{"formula": "PtNi2", "sg": "Cmcm, No. 63", "xc": "r²SCAN", "distance to the convex hull [meV/atom]": 60, "cohesive energy Ec [eV atom⁻¹]": 5.04, "density of states at the Fermi level [per eV per atom]": 1.16, "γ_band [mJ/(mol K²)]": 8.22, "density ρ [g cm⁻³]": 14.01, "formation energy with SOC [eV atom⁻¹]": -0.042}
{"formula": "La2Zn7In", "sg": "P-4m2", "xc": "r²SCAN", "distance to the convex hull [meV/atom]": 7, "cohesive energy Ec [eV atom⁻¹]": 2.46, "density of states at the Fermi level [per eV per atom]": 0.56, "γ_band [mJ/(mol K²)]": 13.2, "density ρ [g cm⁻³]": 7.00}
{"formula": "ScLa2S3", "sg": "P-3m1, No. 164", "xc": "r²SCAN", "distance to the convex hull [meV/atom]": 46, "cohesive energy Ec [eV atom⁻¹]": 5.74, "density of states at the Fermi level [per eV per atom]": 0.54, "γ_band [mJ/(mol K²)]": 7.56, "density ρ [g cm⁻³]": 5.10}
{"formula": "SmMoO4F", "sg": "P21/c", "xc": "r²SCAN", "vibrational entropy S_vib at T = 50 K [J/(mol K)]": 14.0, "vibrational entropy S_vib at T = 100 K [J/(mol K)]": 45.5, "vibrational entropy S_vib at T = 200 K [J/(mol K)]": 108.5, "vibrational entropy S_vib at T = 298 K [J/(mol K)]": 157.5, "vibrational entropy S_vib at T = 600 K [J/(mol K)]": 261.8, "vibrational entropy S_vib at T = 1000 K [J/(mol K)]": 346.5}
{"formula": "SrMgGe2O6", "sg": "C2/c", "xc": "r²SCAN", "molar heat capacity at constant volume at 50 K [J/(mol K)]": 25, "molar heat capacity at constant volume at 100 K [J/(mol K)]": 75, "molar heat capacity at constant volume at 200 K [J/(mol K)]": 147, "molar heat capacity at constant volume at 298 K [J/(mol K)]": 185, "molar heat capacity at constant volume at 600 K [J/(mol K)]": 228, "molar heat capacity at constant volume at 1000 K [J/(mol K)]": 241}
{"formula": "Ni8VB2", "sg": "C2/m, No. 12", "xc": "r²SCAN", "distance to the convex hull [meV/atom]": 85, "cohesive energy Ec [eV atom⁻¹]": 5.12, "density of states at the Fermi level [per eV per atom]": 0.56, "γ_band [mJ/(mol K²)]": 14.5, "density ρ [g cm⁻³]": 8.28}
{"formula": "Sn2Ta", "sg": "Fddd, No. 70", "xc": "PBEsol, harmonic, at constant volume", "constant-volume heat capacity at 298 K (PBEsol, harmonic approximation) [J/(mol K)]": 72.6}
{"formula": "Ti2NbRu", "sg": "P4/mmm", "xc": "r²SCAN", "distance to the convex hull [meV/atom]": 37, "cohesive energy Ec [eV atom⁻¹]": 5.92, "density of states at the Fermi level [per eV per atom]": 0.82, "γ_band [mJ/(mol K²)]": 7.76, "density ρ [g cm⁻³]": 7.54}
{"formula": "glassy Se50In20S16Ge14", "xc": "r2SCAN+rVV10", "remark": "a learned potential made the glass", "S_vib at room temperature [k_B per atom]": 4.70, "zero point energy EZP [meV/atom]": 29.0}
{"formula": "glassy Si0.78La0.16B0.06O0.87N0.68", "xc": "r2SCAN+rVV10", "remark": "a learned potential made the glass", "S_vib at room temperature [k_B per atom]": 1.67, "zero point energy EZP [meV/atom]": 101}
{"formula": "Ti2MoZn", "sg": "Fm-3m", "xc": "r²SCAN", "distance to the convex hull [meV/atom]": 37, "cohesive energy Ec [eV atom⁻¹]": 4.29, "density of states at the Fermi level [per eV per atom]": 1.01, "γ_band [mJ/(mol K²)]": 9.48, "density ρ [g cm⁻³]": 6.89}
{"formula": "CrMoB2", "sg": "Amm2, No. 38", "xc": "r²SCAN", "distance to the convex hull [meV/atom]": 34, "cohesive energy Ec [eV atom⁻¹]": 5.82, "density of states at the Fermi level [per eV per atom]": 0.68, "γ_band [mJ/(mol K²)]": 6.40, "density ρ [g cm⁻³]": 7.41}
{"formula": "InPdSr", "sg": "Pnma, No. 62", "xc": "r²SCAN", "molar heat capacity at constant volume at 50 K [J/(mol K)]": 40.2, "molar heat capacity at constant volume at 100 K [J/(mol K)]": 62.7, "molar heat capacity at constant volume at 200 K [J/(mol K)]": 71.4, "molar heat capacity at constant volume at 298 K [J/(mol K)]": 73.2, "molar heat capacity at constant volume at 600 K [J/(mol K)]": 74.4, "molar heat capacity at constant volume at 1000 K [J/(mol K)]": 74.7}
{"formula": "RbCuBr3", "sg": "I4/mmm", "xc": "r2SCAN+rVV10", "molar heat capacity at constant volume at 50 K [J/(mol K)]": 75.5, "molar heat capacity at constant volume at 100 K [J/(mol K)]": 104.5, "molar heat capacity at constant volume at 200 K [J/(mol K)]": 118.5, "molar heat capacity at constant volume at 298 K [J/(mol K)]": 121.5, "molar heat capacity at constant volume at 600 K [J/(mol K)]": 124.0, "molar heat capacity at constant volume at 1000 K [J/(mol K)]": 124.5}
{"formula": "Hf2TiCu", "sg": "P4/mmm", "xc": "r²SCAN", "distance to the convex hull [meV/atom]": 58, "cohesive energy Ec [eV atom⁻¹]": 5.38, "density of states at the Fermi level [per eV per atom]": 0.75, "γ_band [mJ/(mol K²)]": 7.04, "density ρ [g cm⁻³]": 10.69, "formation energy with SOC [eV atom⁻¹]": -0.063}
{"formula": "CrMn2Si", "sg": "Fm-3m", "case": "(110) surface, 7.8 Å film", "xc": "PBEsol+DMFT", "γel [mJ/(mol K²)]": 24.644}
{"formula": "Cr3SrK2H12", "sg": "R-3m, No. 166", "xc": "r²SCAN", "distance to the convex hull [meV/atom]": 27, "cohesive energy Ec [eV atom⁻¹]": 2.58, "density of states at the Fermi level [per eV per atom]": 0.06, "γ_band [mJ/(mol K²)]": 2.7, "density ρ [g cm⁻³]": 2.55}
{"formula": "Rh20La6P13", "sg": "P-3, No. 147", "xc": "r²SCAN", "distance to the convex hull [meV/atom]": 4, "cohesive energy Ec [eV atom⁻¹]": 5.66, "density of states at the Fermi level [per eV per atom]": 0.65, "γ_band [mJ/(mol K²)]": 60.1, "density ρ [g cm⁻³]": 8.76}
{"formula": "Bi2Pt2Te", "sg": "P21/m, No. 11", "xc": "r2SCAN+rVV10", "distance to the convex hull [meV/atom]": 96, "cohesive energy Ec [eV atom⁻¹]": 4.20, "density of states at the Fermi level [per eV per atom]": 0.45, "γ_band [mJ/(mol K²)]": 5.25, "density ρ [g cm⁻³]": 12.3, "formation energy with SOC [eV atom⁻¹]": -0.167}
{"formula": "Co10NbB3", "sg": "Fm-3m, No. 225", "xc": "r²SCAN", "distance to the convex hull [meV/atom]": 60, "cohesive energy Ec [eV atom⁻¹]": 5.32, "density of states at the Fermi level [per eV per atom]": 0.36, "γ_band [mJ/(mol K²)]": 12.0, "density ρ [g cm⁻³]": 8.41}
{"formula": "InO", "sg": "I4/mmm, No. 139", "xc": "r²SCAN", "vibrational entropy S_vib at T = 50 K [J/(mol K)]": 5.0, "vibrational entropy S_vib at T = 100 K [J/(mol K)]": 15.2, "vibrational entropy S_vib at T = 200 K [J/(mol K)]": 34.6, "vibrational entropy S_vib at T = 298 K [J/(mol K)]": 50.0, "vibrational entropy S_vib at T = 600 K [J/(mol K)]": 81.6, "vibrational entropy S_vib at T = 1000 K [J/(mol K)]": 106.4}
{"formula": "Mo2Ti", "sg": "Fd-3m, No. 227", "xc": "PBEsol+DMFT", "γel [mJ/(mol K²)]": 4.305}
{"formula": "CoLaSr", "sg": "Cmcm, No. 63", "case": "(100) facet, 7.8 Å thick film", "xc": "PBEsol+DMFT", "γel [mJ/(mol K²)]": 14.142}
{"formula": "LaPd2Au3", "sg": "P6/mmm", "xc": "r²SCAN", "distance to the convex hull [meV/atom]": 55, "cohesive energy Ec [eV atom⁻¹]": 4.37, "density of states at the Fermi level [per eV per atom]": 0.24, "γ_band [mJ/(mol K²)]": 3.36, "density ρ [g cm⁻³]": 13.13, "formation energy with SOC [eV atom⁻¹]": -0.657}
{"formula": "LiH2F3", "sg": "Pnma, No. 62", "xc": "r2SCAN+rVV10", "vibrational entropy S_vib at T = 50 K [J/(mol K)]": 4.8, "vibrational entropy S_vib at T = 100 K [J/(mol K)]": 23.4, "vibrational entropy S_vib at T = 200 K [J/(mol K)]": 63.6, "vibrational entropy S_vib at T = 298 K [J/(mol K)]": 96.6, "vibrational entropy S_vib at T = 600 K [J/(mol K)]": 169.8, "vibrational entropy S_vib at T = 1000 K [J/(mol K)]": 233.4}
{"formula": "CaTeS2Br", "sg": "P21/m, No. 11", "xc": "r2SCAN+rVV10", "distance to the convex hull [meV/atom]": 100, "cohesive energy Ec [eV atom⁻¹]": 3.56, "density of states at the Fermi level [per eV per atom]": 0.08, "γ_band [mJ/(mol K²)]": 0.95, "density ρ [g cm⁻³]": 2.98, "formation energy with SOC [eV atom⁻¹]": -1.083}
{"formula": "MgPd2Bi", "sg": "P4/mmm", "xc": "r²SCAN", "distance to the convex hull [meV/atom]": 81, "cohesive energy Ec [eV atom⁻¹]": 3.48, "density of states at the Fermi level [per eV per atom]": 0.36, "γ_band [mJ/(mol K²)]": 3.36, "density ρ [g cm⁻³]": 10.04, "formation energy with SOC [eV atom⁻¹]": -0.387}
{"formula": "Nb8Re", "sg": "I4/mmm", "case": "at 16 GPa", "xc": "PBEsol+DMFT", "γel [mJ/(mol K²)]": 23.454}
{"formula": "ZnCo2V2", "sg": "P4/mbm, No. 127", "xc": "r²SCAN", "distance to the convex hull [meV/atom]": 128, "cohesive energy Ec [eV atom⁻¹]": 4.08, "density of states at the Fermi level [per eV per atom]": 0.50, "γ_band [mJ/(mol K²)]": 5.85, "density ρ [g cm⁻³]": 7.73}
{"formula": "perovskite IrCaO3", "xc": "r²SCAN", "vibrational entropy S_vib at T = 50 K [J/(mol K)]": 5.0, "vibrational entropy S_vib at T = 100 K [J/(mol K)]": 23.0, "vibrational entropy S_vib at T = 200 K [J/(mol K)]": 63.5, "vibrational entropy S_vib at T = 298 K [J/(mol K)]": 99.0, "vibrational entropy S_vib at T = 600 K [J/(mol K)]": 175.5, "vibrational entropy S_vib at T = 1000 K [J/(mol K)]": 236.5}
{"formula": "Sc4C2SbSe", "sg": "P-6m2, No. 187", "xc": "r²SCAN", "distance to the convex hull [meV/atom]": 3, "cohesive energy Ec [eV atom⁻¹]": 5.68, "density of states at the Fermi level [per eV per atom]": 0.17, "γ_band [mJ/(mol K²)]": 3.28, "density ρ [g cm⁻³]": 4.88, "formation energy with SOC [eV atom⁻¹]": -1.130}
{"formula": "MoTi3B4", "sg": "R-3m, No. 166", "xc": "PBEsol+DMFT", "γel [mJ/(mol K²)]": 7.056}